Simulation summary

Task: estimate the optB86b-vdW result for LiSnN (lithium tin nitride) (No. 186).
Answer: volume per atom 15.1 Å^3/atom